{"compound": "TaMoCS", "space_group": "P3m1", "method": "DFT-PBEsol", "remark": "doubtful", "direction-averaged ω_p [eV]": 5.301, "basal-plane Drude plasma energy ħω_p [eV]": 5.559}
{"compound": "monoclinic ordered InSbSe1.5Te1.5", "space_group": "Cm", "system": "2D sheet, number of layers: 1", "method": "PBE+D3(BJ)", "cleavage energy [J m⁻²]": 0.4}
{"compound": "tetragonal RhAgSc2", "space_group": "P4/mmm", "method": "DFT-PBEsol", "density ρ [g/cc]": 7.069, "⟨d_NN⟩ [Å]": 2.841, "mean Rh–neighbor distance (8 nearest neighbors) [Å]": 2.841, "mean Ag–neighbor distance (8 nearest neighbors) [Å]": 2.841}
{"compound": "Cs2PdF5", "space_group": "P4/mmm", "method": "DFT-r2SCAN", "maximum atomic magnetic moment μ_max [μ_B]": 0.43, "magnetisation μ_0M [T]": 0.00, "energy of the lowest non-ferromagnetic order relative to the ferromagnetic state [meV per magnetic atom]": -50}